At the r2SCAN + spin-orbit coupling level, hexagonal Yb4OCl6 (P63mc) shows a spin-orbit-induced spin splitting in the valence band of 0.00 meV and a spin splitting ΔCB of 0.00 meV.
According to r2SCAN + spin-orbit coupling, Na2SeO3 (P21/c) has a spin-orbit-induced spin splitting in the valence band of 0.00 meV, a coefficient α of the SOC-induced valence-band spin splitting of 0.00 eV Å, a spin splitting ΔCB of 0.00 meV and a spin-splitting strength α in the conduction band of 0.00 eV Å.
According to r2SCAN + spin-orbit coupling, cubic Ra2PbTeO6 (Fm-3m) has a spin-orbit-induced spin splitting in the valence band of 0.00 meV, a coefficient α of the SOC-induced valence-band spin splitting of 0.00 eV Å, a spin splitting ΔCB of 0.00 meV and a spin-splitting strength α in the conduction band of 0.00 eV Å.
At the r2SCAN + spin-orbit coupling level, FrAlH4 (I41/amd) shows a spin-orbit-induced spin splitting in the valence band of 0.00 meV, a coefficient α of the SOC-induced valence-band spin splitting of 0.00 eV Å, a spin splitting ΔCB of 0.00 meV and a spin-splitting strength α in the conduction band of 0.00 eV Å.